DFT results

formula & symmetry & method & result \\
\hline
ordered Sn0.5Ge0.25Si0.25 & C2, No. 5 & DFT (r2SCAN) & conventional cell volume 442.6 Å³; number of atoms in the cell 16 \\
AuRbS2 & P4/mbm, No. 127 & PET-MAD-S 1.6 (machine-learned potential) & unit cell volume (8 atoms) 214.4 Å³; volume per atom 26.80 Å³ \\
ReCd8Hg7Te8S8 & P1, No. 1 & r2SCAN+rVV10 & unit cell volume (Z = 1) 929.3 Å³ \\
Re2SSe3 & P-3m1 & PBE+D3(BJ) & volume of the unit cell 219.3 Å³; number of formula units Z 2 \\
NpNiKS3 & Cmcm, No. 63 & DFT (r2SCAN) & unit cell volume (24 atoms) 567.8 Å³ \\
Ga3AlP2As2 & R3m & PET-MAD-S 1.6 (machine-learned potential) & volume of the unit cell (hexagonal axes) 517.0 Å³; number of formula units Z 3 \\
Au3Pt3Mn2 & Pmmm, No. 47 & hybrid DFT (HSE06) & cell volume 128.3 Å³; number of atoms in the cell 8 \\
Pt3NiSi8 & Pm-3m, No. 221 & AM05 & conventional cell volume 181.5 Å³; number of formula units Z 1 \\
AlRh8Mg4Si3 & Pm-3m, No. 221 & DFT-PBEsol & unit cell volume 211.4 Å³; number of formula units Z 1 \\
Mg32Cs8Sb3As21 & P4/mmm, No. 123 & DFT (r2SCAN) & volume of the conventional unit cell (64 atoms) 1777 Å³; volume per atom 27.77 Å³ \\
Na2LiS3 & Cm & DFT-PBEsol & volume of the unit cell (24 atoms) 516.1 Å³ \\
SnCa6SiO2 & P4/mmm, No. 123 & SOGGA11 & cell volume 234.2 Å³; number of formula units Z 1; volume per atom 23.42 Å³ \\
Cd5SSe4 & R3m, No. 160 & PET-OMat-S (machine-learned potential) & unit cell volume (hexagonal axes) 873.6 Å³; number of formula units Z 3 \\
SnSc2GeSb2Te8 & C222, No. 21 & DFT-PBEsol & unit-cell volume 849.4 Å³; number of formula units Z 2; volume per atom 30.34 Å³ \\
Pb5SSeTe3 & R3m, No. 160 & BEEF-vdW & unit cell volume (hexagonal axes) 1319 Å³; number of atoms in the cell 30 \\
InRh2La2 & P4/mbm, No. 127 & DFT-PBEsol & unit cell volume (Z = 2) 225.2 Å³ \\
IrW2B6 & Cmcm, No. 63 & DFT (r2SCAN) & cell volume V (36 atoms) 337.0 Å³ \\
BeTlNaF4 & P21/m, No. 11 & r2SCAN+rVV10 & unit cell volume (14 atoms) 191.1 Å³ \\
Ir8SiGe3 & Pm & MACE-MPA-0 (machine-learned potential) & unit cell volume 170.6 Å³; number of atoms in the cell 12 \\
2H-SnS2 & - & rVV10 & cell volume V 70.75 Å³; number of formula units Z 1 \\
CoAl7MoTa2 & Cm, No. 8 & r2SCAN+rVV10 & cell volume 329.1 Å³; number of atoms in the cell 22; volume per atom 14.96 Å³ \\
Ga3AlSbAs3 & P3m1 & hybrid DFT (HSE06) & conventional cell volume 195.1 Å³; number of formula units Z 1 \\
Bi4Y5Sb & Immm, No. 71 & DFT (r2SCAN) & cell volume (20 atoms) 624.8 Å³; volume per atom 31.24 Å³ \\
NbTaC2 & P63/mmc, No. 194 & DFT (r2SCAN) & cell volume 89.20 Å³; number of formula units Z 2 \\
SnVTa2C2S2 & R-3m, No. 166 & DFT (r2SCAN) & conventional cell volume (hexagonal axes) 361.4 Å³; number of formula units Z 3 \\
ordered Ag2Al0.5Ga0.5 & P321, No. 150 & PET-OMat-S (machine-learned potential) & unit cell volume (18 atoms) 307.9 Å³ \\
MoBi15Sb16Te48 & Cm, No. 8 & r2SCAN+rVV10 & unit cell volume 5398 Å³; number of formula units Z 2 \\
CaPAs & P21/m & BEEF-vdW & volume of the unit cell (6 atoms) 135.5 Å³ \\
TaPb2BiO6 & C2/m, No. 12 & PET-OMat-S (machine-learned potential) & volume of the unit cell (Z = 2) 308.7 Å³ \\
Tl2TeBr6 & Fm-3m & r2SCAN+rVV10 & unit cell volume (Z = 4) 1168 Å³; volume per atom 32.45 Å³ \\
Al2Ni3Mn & P-3m1, No. 164 & SevenNet-l3i5 (machine-learned potential) & volume of the conventional unit cell 144.9 Å³; number of formula units Z 2; volume per atom 12.08 Å³ \\
InAl2N3 & Cmc21 & DFT (r2SCAN) & cell volume (24 atoms) 284.9 Å³ \\